Computed values

Formula; Symmetry; System; Method; Lattice thermal conductivity within one 100 nm grain (a) [W/(m K)]; Lattice thermal conductivity within one 100 nm grain (b) [W/(m K)]; Lattice thermal conductivity within one 100 nm grain (c) [W/(m K)]
tetragonal SrZn2WN4; I-42m; absolute temperature 300 K; r²SCAN; 5.3; 5.3; 3.4